crystal & symmetry & method & remark & result \\
\hline
In$_{3}$Al$_{2}$P$_{4}$As & R3m & SOGGA11 & - & cell volume V (hexagonal axes) 727.1 Å³; number of atoms in the cell 30 \\
cobalt distannide (CoSn$_{2}$) & I4/mcm & HSEsol+SOC & - & cell volume V (12 atoms) 206.3 Å³ \\
SrFeGe$_{3}$ & I4mm & r2SCAN meta-GGA & - & cell volume V (Z = 2) 199.3 Å³ \\
Zr$_{13}$Pt$_{2}$ & P$\bar{1}$ & r2SCAN meta-GGA & - & cell volume V (Z = 1) 331.2 Å³; volume per atom 22.08 Å³ \\
ThCr2Si2-type LaNi$_{2}$As$_{2}$ & - & GGA-PBEsol & - & cell volume V 167.7 Å³; number of formula units Z 2 \\
Hf4C3F2 & P-3m1 & r2SCAN+D4 & - & cell volume V 117.6 Å³; number of formula units Z 1 \\
LuSeH & P$\bar{6}$m2 & GGA-PBEsol & - & cell volume V 44.72 Å³; number of atoms in the cell 3 \\
CSi$_{7}$ & R3 & GGA-PBE & - & cell volume V (hexagonal axes, 24 atoms) 383.0 Å³ \\
cubic Laves phase SrIr$_{2}$ & - & GGA-PBE & - & cell volume V (24 atoms) 463.9 Å³ \\
rocksalt scandium mononitride & - & GGA-PBE & - & cell volume V (Z = 4) 92.23 Å³ \\
TiTa2Os5 & P4/mmm & GGA-PBE & - & cell volume V (8 atoms) 123.4 Å³ \\
Ir$_{3}$Pb & Pm$\bar{3}$m & rev-vdW-DF2 & - & cell volume V 66.52 Å³; number of atoms in the cell 4 \\
UPtAl & P-62m & r2SCAN meta-GGA & - & cell volume V (Z = 3) 179.1 Å³ \\
hexagonal WC & P-6m2 & r2SCAN meta-GGA & - & cell volume V 20.76 Å³; number of atoms in the cell 2 \\
tetragonal potassium dioxide & I4/mmm & PBE0 & - & cell volume V (6 atoms) 106.4 Å³ \\
cubic caesium cadmium chloride & - & r2SCAN meta-GGA & - & cell volume V 145.9 Å³; number of atoms in the cell 5 \\
K2VCl4F & P4/mmm & r2SCAN+U+rVV10 & - & cell volume V (Z = 1) 199.5 Å³ \\
Li$_{4}$MnNi$_{3}$O$_{8}$ & R$\bar{3}$m & PBE+U & - & cell volume V (hexagonal axes) 421.9 Å³; number of atoms in the cell 48; volume per atom 8.790 Å³ \\
Pd$_{2}$Pb & Pnma & GGA-PBEsol & - & cell volume V (Z = 4) 210.4 Å³; volume per atom 17.53 Å³ \\
WReO6 & P4/mbm & PET-OMAD-S (machine-learned potential) & - & cell volume V (Z = 2) 213.5 Å³ \\
KVOBr$_{3}$Cl & P1 & GGA-PBEsol & - & cell volume V 178.3 Å³; number of formula units Z 1 \\
Co2BPSe6 & P-1 & r2SCAN+rVV10 & - & cell volume V 378.6 Å³; number of formula units Z 2 \\
TiWO$_{5}$ & I4mm & SevenNet-l3i5 (machine-learned potential) & - & cell volume V (Z = 2) 253.1 Å³; volume per atom 18.08 Å³ \\
Mg2IrPd & P4/mmm & r2SCAN meta-GGA & - & cell volume V (4 atoms) 60.64 Å³ \\
Hf5Ga3 & P4/mmm & N12 & - & cell volume V (Z = 1) 150.8 Å³ \\
ZnIn$_{2}$GeP$_{4}$ & I$\bar{4}$2m & r2SCAN meta-GGA & - & cell volume V 363.8 Å³; number of formula units Z 2; volume per atom 22.74 Å³ \\
Sc$_{3}$YAl$_{8}$ & P3m1 & PET-OMat-S (machine-learned potential) & - & cell volume V (12 atoms) 225.1 Å³ \\
Hf$_{7}$Ru & I4/mmm & MACE-MPA-0 (machine-learned potential) & doubtful: it relaxed to a cell whose proportions differ from the given one's by over 8% & cell volume V (16 atoms) 332.0 Å³ \\
lithium triniobate (LiNb$_{3}$O$_{8}$) & C2/c & r2SCAN meta-GGA & - & cell volume V 551.6 Å³; number of formula units Z 4 \\
NbSn$_{2}$S$_{2}$Se$_{4}$ & P3m1 & r2SCAN+rVV10 & - & cell volume V 214.0 Å³; number of atoms in the cell 9; volume per atom 23.77 Å³ \\
YGaO$_{3}$ & R$\bar{3}$c & WC & - & cell volume V (hexagonal axes, Z = 6) 333.3 Å³; volume per atom 11.11 Å³ \\
Zr2Au2In & P42/mnm & r2SCAN+rVV10 & - & cell volume V 401.9 Å³; number of formula units Z 4 \\